With r²SCAN, we obtain for LaOF [F-43m] a first-neighbor distance r(La–F) of 2.49 angstrom and a first-neighbor distance r(La–O) of 2.49 angstrom. With r²SCAN, we obtain for monoclinic lanthanum tantalate [C2/c, No. 15] a B0 of 137 GPa. Calculations on rhombohedral V4W [R-3m, No. 166] (at 12 GPa) with HSE06 yield a wavenumber of the lowest-lying optical phonon at the Brillouin zone centre (negative if imaginary) of 185.1 cm-1. With r²SCAN, we obtain for a dilute As impurity in χ-WCo3 (remark: it replaces Co) a solution enthalpy at the solid solubility limit of 0.78 eV and a volume change of 4.2 Å³ per solute atom. With r²SCAN, we obtain for tetragonal TiRh [P4/mmm, No. 123] a volume scaling exponent of the magnetic moment of 2.37. With rigid-ion Morse (force field), we obtain for tetragonal strontium orthosilicate [I4/mmm, No. 139] a single-crystal elastic constant C44 of 51.52 GPa, a Voigt-Reuss-Hill Poisson ratio ν_VRH of 0.320, a longitudinal sound velocity vl (polycrystalline) of 6.344 km s⁻¹, a polycrystalline shear wave velocity of 3.267 km s⁻¹ and a ΘD (elastic) of 469.5 K. With r²SCAN, we obtain for CaGeTe2 [Pm] a G-modulus of 18 GPa and a Young's modulus of elasticity of 46 GPa. With MACE-MPA-0 (machine-learned potential), we obtain for trigonal In4Al2P3Sb3 [P3m1, No. 156] (+1.6% uniaxial strain along [11-20], other dimensions held) (remark: without LO-TO splitting) a highest phonon wavenumber at q = 0 (without LO–TO splitting) of 393 cm-1. With r2SCAN+D3(BJ), we obtain for monoclinic HfTiTe6 [Pm, No. 6] a wavenumber of the lowest-lying optical phonon at the Brillouin zone centre (negative if imaginary) of 35.30 cm-1. With r²SCAN, we obtain for orthorhombic Zr5Bi [Cmmm, No. 65] a Re εr at 633 nm wavelength of 2.8 and an Im(ε) at 633 nm of 19. Calculations on tetragonal ZrNiBC [P4/nmm, No. 129] with r²SCAN yield a resistivity ρ at 300 K of 27.0 micro-ohm cm. Calculations on monoclinic BaB2C8 [Cm, No. 8] with HSE06 yield a computed Eg^dir of 0.64 eV, a density ρ of 2.88 g/cm³ and an E_hull (compound itself excluded from the hull) of 2 meV atom⁻¹. With MS1, we obtain for tetragonal Pt2AgCu5 [P4/mmm, No. 123] a computed energy band gap of 0.00 eV. With r²SCAN, we obtain for tetragonal Ac2Pt3GaSi4 [P-4m2, No. 115] a colour parameter L* of 75, a CIE a* of 0.00, a CIE b* of 6 and a CIELAB chroma C* of 6. Calculations on Mn3Co4Al [Cmmm] with PBEsol yield a D(E) averaged from about 0.2 eV below to about 0.2 eV above EF of 0.601 states/eV per atom, a spin polarization P close to the Fermi level of 88.93 % and a maximum spin magnetic moment on a single atom of 2.688 μ_B. Calculations on TbCoC2 [Amm2] with r²SCAN (remark: 4f moments left out) yield a magnetic moment of 0.00 Bohr magnetons per atom.